Computed values

Crystal  Space group  Method  Result
Tl₂ReCl₅F  I4mm  r²SCAN+rVV10  net moment 0.00 μB/formula unit
Ga₂As₂Te₅  P3̄m1  r²SCAN+rVV10  total magnetic moment per formula unit 0.00 μB
Be3P2  P-421m  r2SCAN meta-GGA  net moment 0.00 μB/formula unit
Co₂Al  Cmmm  OFR2  magnetic moment per formula unit 2.3 μB